Simulation summary

Compound & Symmetry & Functional & Result & measured \\
\hline
BaLa2Co3O9 & No. 8 & HSE06 & calculated least direct gap 0.35 eV & - \\
C10H5BrCl2N2 & No. 4 & HSE06 & calculated least direct gap 4.43 eV; calculated band gap with spin-orbit coupling 4.42 eV & - \\
La2SiCl2 & R-3m & HSE06 & calculated least direct gap 0.80 eV; calculated band gap with spin-orbit coupling 0.60 eV & - \\
double perovskite Ca3WO6 & - & revTPSS & calculated least direct gap 3.47 eV & - \\
CaTa2O6 & No. 62 & r2SCAN0 & calculated least direct gap 6.27 eV & - \\
Ba2CuZrN3 & P-1 & r²SCAN & calculated least direct gap 1.72 eV & - \\
Zn2Al2O5 & No. 26 & r²SCAN & calculated least direct gap 2.97 eV & - \\
MgO & No. 194 & r²SCAN & calculated least direct gap 5.09 eV & MgO (magnesia, Fm-3m): band gap = 7.8 eV \\